Calculated properties

When tetragonal V$_3$P$_2$ in P4/m, tetragonal is calculated with DFT (r2SCAN), the E_above_hull is 0.0 meV atom⁻¹, the cohesive energy per atom is 5.08 eV/atom, the DOS(E$_F$) is 0.43 per eV per atom, the Sommerfeld constant without mass enhancement is 5.05 mJ/(mol K²) and the ρ is 5.43 g/cm3. When tetragonal Pt$_2$CdZn in P4/mmm, tetragonal is calculated with DFT (r2SCAN), the E_above_hull is 0.0 meV atom⁻¹, the cohesive energy per atom is 4.00 eV/atom, the DOS(E$_F$) is 0.23 per eV per atom, the Sommerfeld constant without mass enhancement is 2.12 mJ/(mol K²), the ρ is 15.17 g/cm3 and the DFT+SOC formation energy is -0.491 eV/atom. We ran DFT (r2SCAN) on Y3ZnN in Pnma and found that its E_above_hull is 0.0 meV atom⁻¹, its cohesive energy per atom is 4.70 eV/atom, its DOS(E$_F$) is 0.10 per eV per atom, its Sommerfeld constant without mass enhancement is 1.20 mJ/(mol K²) and its ρ is 5.41 g/cm3. We ran DFT (r2SCAN) on Nb$_2$InC MAX phase in P6$_3$/mmc, hexagonal and found that its E_above_hull is 0.0 meV atom⁻¹, its cohesive energy per atom is 6.24 eV/atom, its DOS(E$_F$) is 0.42 per eV per atom, its Sommerfeld constant without mass enhancement is 4.00 mJ/(mol K²) and its ρ is 8.21 g/cm3. In experiments on it, the Sommerfeld coefficient is 12.6 mJ/(mol K²) (polycrystal, low-temperature heat capacity) and the density is 8.29 g/cm³ (X-ray diffraction). When Li3Ba6I14 in P3 is calculated with r²SCAN+rVV10, the E_above_hull is 31 meV atom⁻¹, the cohesive energy per atom is 3.52 eV/atom, the DOS(E$_F$) is 0.22 per eV per atom, the Sommerfeld constant without mass enhancement is 11.7 mJ/(mol K²), the ρ is 4.80 g/cm3 and the DFT+SOC formation energy is -1.830 eV/atom. We ran DFT (r2SCAN) on VMn6Ga3 in P21/m and found that its E_above_hull is 47 meV atom⁻¹, its cohesive energy per atom is 3.45 eV/atom, its DOS(E$_F$) is 0.52 per eV per atom, its Sommerfeld constant without mass enhancement is 12.3 mJ/(mol K²) and its ρ is 6.81 g/cm3. When Eu2Mn5Al12 in R-3m is calculated with DFT (r2SCAN), the E_above_hull is 19 meV atom⁻¹, the cohesive energy per atom is 3.66 eV/atom, the DOS(E$_F$) is 0.46 per eV per atom, the Sommerfeld constant without mass enhancement is 20.5 mJ/(mol K²) and the ρ is 4.67 g/cm3. We ran DFT (r2SCAN) on rhombohedral Ti$_2$V$_3$Ru in R-3m, rhombohedral and found that its E_above_hull is 32 meV atom⁻¹, its cohesive energy per atom is 5.21 eV/atom, its DOS(E$_F$) is 0.61 per eV per atom, its Sommerfeld constant without mass enhancement is 8.64 mJ/(mol K²) and its ρ is 6.56 g/cm3. We ran DFT (r2SCAN) on orthorhombic TaPdSi in Pnma, orthorhombic and found that its E_above_hull is 35 meV atom⁻¹, its cohesive energy per atom is 6.20 eV/atom, its DOS(E$_F$) is 0.52 per eV per atom, its Sommerfeld constant without mass enhancement is 3.66 mJ/(mol K²), its ρ is 11.7 g/cm3 and its DFT+SOC formation energy is -0.625 eV/atom. We ran DFT (r2SCAN) on orthorhombic Pt$_3$B in P222$_1$, orthorhombic and found that its E_above_hull is 0.0 meV atom⁻¹, its cohesive energy per atom is 6.05 eV/atom, its DOS(E$_F$) is 0.46 per eV per atom, its Sommerfeld constant without mass enhancement is 4.36 mJ/(mol K²), its ρ is 17.95 g/cm3 and its DFT+SOC formation energy is -0.204 eV/atom. When monoclinic CoGa in C2/m, monoclinic is calculated with DFT (r2SCAN), the E_above_hull is 53 meV atom⁻¹, the cohesive energy per atom is 3.92 eV/atom, the DOS(E$_F$) is 0.38 per eV per atom, the Sommerfeld constant without mass enhancement is 1.78 mJ/(mol K²) and the ρ is 8.94 g/cm3. When monoclinic Ba$_5$Sr$_5$In$_2$ in C2/m, monoclinic is calculated with DFT (r2SCAN), the E_above_hull is 72 meV atom⁻¹, the cohesive energy per atom is 2.16 eV/atom, the DOS(E$_F$) is 0.90 per eV per atom, the Sommerfeld constant without mass enhancement is 25.4 mJ/(mol K²) and the ρ is 3.67 g/cm3. When orthorhombic Sc$_3$Co in Pnma, orthorhombic is calculated with DFT (r2SCAN), the E_above_hull is 19 meV atom⁻¹, the cohesive energy per atom is 4.33 eV/atom, the DOS(E$_F$) is 0.99 per eV per atom, the Sommerfeld constant without mass enhancement is 9.32 mJ/(mol K²) and the ρ is 3.99 g/cm3. When monoclinic Tl$_3$Cr$_2$VSe$_6$ in C2/m, monoclinic is calculated with DFT (r2SCAN), the E_above_hull is 19 meV atom⁻¹, the cohesive energy per atom is 3.49 eV/atom, the DOS(E$_F$) is 0.24 per eV per atom, the Sommerfeld constant without mass enhancement is 6.8 mJ/(mol K²), the ρ is 7.27 g/cm3 and the DFT+SOC formation energy is -0.699 eV/atom. We ran DFT (r2SCAN) on Y2VGa6 in P-3m1 and found that its E_above_hull is 99 meV atom⁻¹, its cohesive energy per atom is 3.85 eV/atom, its DOS(E$_F$) is 0.35 per eV per atom, its Sommerfeld constant without mass enhancement is 7.38 mJ/(mol K²) and its ρ is 6.41 g/cm3. We ran DFT (r2SCAN) on orthorhombic Sc$_3$CP in Cmcm, orthorhombic and found that its E_above_hull is 0.0 meV atom⁻¹, its cohesive energy per atom is 5.67 eV/atom, its DOS(E$_F$) is 0.52 per eV per atom, its Sommerfeld constant without mass enhancement is 6.15 mJ/(mol K²) and its ρ is 3.55 g/cm3.